Computed values

Calculations on Ca2Pd3O8 (R-3m) with r2SCAN yield a centroid of the Ca-projected phonon DOS of 238 cm⁻¹, a centroid of the Pd-projected phonon DOS of 265 cm⁻¹ and a centroid of the O-projected phonon DOS of 465 cm⁻¹.
With r2SCAN+rVV10, we obtain for Ba2 S8 Zr3 (C2/m, monoclinic) (T = 300 K) an ω at 50% κ_ph accumulation of 33 cm⁻¹ and an ω at 90% κ_ph accumulation of 106 cm⁻¹.